Q: What does r²SCAN+U give for SrCo2V2O8 (strontium cobalt vanadate) (I4_1cd)?
A: The bulk modulus B_0 is 94 GPa.

Q: What does r²SCAN+rVV10 give for PtI2 (C2/m)?
A: The theoretical density is 7.40 g/cm³ and the cohesive energy E_c is 3.13 eV/atom.
As measured, PtI2 (P21/c) has a density of 7.65 g/cm³. As measured, PtI2 (phase not stated) has a cohesive energy of 2.87 eV per atom (heats of formation).

Q: What does GW (G₀W₀@PBE) give for zinc-blende beryllium selenide (external pressure of 12 GPa)?
A: The calculated E_g (direct) is 6.300 eV.
Measurements on BeSe (zincblende, F-43m) at ambient pressure find a smallest direct gap of 5.5 eV (direct gap at zone centre).

Task: estimate the r²SCAN+rVV10 result for K2BaAu3Sb3 (P63/mcm).
Answer: ΔE vs. competing phases 29 meV per atom

Task: estimate the r²SCAN+D4 result for Cl2Ho4O5 (R-3m).
Answer: theoretical density 7.55 g/cm³ and ΔE vs. competing phases 28 meV per atom

Q: What does PBE give for zinc-blende ZnSe (F-43m) (ε_biax = -1% in the (001) plane)?
A: The calculated band gap is 1.15 eV.
Experiment gives unstrained ZnSe (F-43m) a band gap of 2.82 eV.

Task: estimate the vdW-DF2 result for L12 AuCu3 (Pm-3m) (at 12 GPa).
Answer: mean density of states in a window of roughly ±0.2 eV centred on E_F 0.281 states/eV per atom

Q: What does r2SCAN give for As4Au2Eu3Zn2 (P-3m1)?
A: The average volume per atom is 23.0 A^3/atom.

Q: What does PBE give for alpha-molybdenum diboride (P6/mmm) (external pressure of 10 GPa)?
A: The mean density of states in a window of roughly ±0.2 eV centred on E_F is 0.479 states/eV per atom and the average electron speed at the Fermi level is 6.611 10⁵ m/s.

Q: What does PBEsol give for AsHLi4 (I4_1/a)?
A: The frequency of the lowest Γ-point optical mode (negative values denote imaginary frequencies) is 70.05 cm^-1, the average ε_∞ is 7.427 and the long-wavelength index of refraction (isotropic average) is 2.725.

Task: estimate the HSE06+D3 result for C4H2N2S2 (P-1).
Answer: calculated band gap 4.32 eV

Task: estimate the r2SCAN result for a free-standing 2D crystal of ordered InSe0.5S0.5.
Answer: m_e* 0.23 m_0

Task: estimate the revPBE result for omega-phase titanium.
Answer: mean density of states in a window of roughly ±0.2 eV centred on E_F 0.929 states/eV per atom and average electron speed at the Fermi level 2.334 10⁵ m/s

Q: What does r2SCAN give for BaInSn (Pnma)?
A: The net magnetization is 0.00 Bohr magnetons per atom.

Task: estimate the WC result for AlB3P4 (P-43m).
Answer: average volume per atom 13.7 A^3/atom

Task: estimate the PBE result for Pr3Zn11 (Immm).
Answer: average volume per atom 19.3 A^3/atom